According to r2SCAN, BaPtSi (I41md) has a surface energy of the lowest termination of the easiest face of 0.57 J/m².
At the r2SCAN level, Ti<sub>3</sub>ON (C2/m) shows a surface energy of the lowest termination of the easiest face of 1.55 J/m² and a work function of the lowest termination of the easiest face of 2.93 eV.
At the r2SCAN level, Au<sub>2</sub>Sr<sub>3</sub> (R-3) shows a surface energy of the lowest termination of the easiest face of 0.39 J/m² and a work function of the lowest termination of the easiest face of 2.58 eV.